OFR2 predicts that KNaO (P4/nmm) has a unit-cell volume (Z = 2) of 96.17 Å³.
MACE-MPA-0 (machine-learned potential) gives hafnium germanate (HfGeO4) (#14) a unit-cell volume (12 atoms) of 133.5 Å³.
r2SCAN predicts that Ti2Zn (#63) has a unit-cell volume of 192.6 Å³ and a number of formula units Z of 4.
LAK predicts that zircon-type yttrium chromate(V) has a unit-cell volume of 323.3 Å³, a number of atoms in the cell of 24 and a volume per atom of 13.47 Å³.
r2SCAN gives Ca2TaO4 (Cmce) a unit-cell volume (Z = 4) of 372.9 Å³ and a volume per atom of 13.32 Å³.
LDA predicts that MgRhPdZn (#216) has a unit-cell volume (16 atoms) of 217.1 Å³.
PBE predicts that Ni3AuIn2 (#164) has a unit-cell volume of 90.73 Å³, a number of formula units Z of 1 and a volume per atom of 15.12 Å³.
LDA predicts that Zr4InO2Se (P-6m2) has a unit-cell volume (Z = 1) of 128.3 Å³.